Computed values

La12Co6Ge (lanthanum cobalt germanide) (Im-3)
functional: DFT (r2SCAN)
logarithmic derivative of the magnetic moment with respect to volume: 3.26
bulk modulus B: 38.2 GPa

Sc3ZnIn2 (P4/mmm)
functional: DFT (r2SCAN)
logarithmic derivative of the magnetic moment with respect to volume: 0.82
bulk modulus B: 74.3 GPa

La2Rh4SnSb3 (lanthanum rhodium tin antimonide) (P-4m2)
functional: DFT (r2SCAN)
logarithmic derivative of the magnetic moment with respect to volume: 2.26
bulk modulus B: 123 GPa

TiNbSb (titanium niobium antimonide) (I4/mmm)
functional: DFT (r2SCAN)
logarithmic derivative of the magnetic moment with respect to volume: 8.78
bulk modulus B: 108 GPa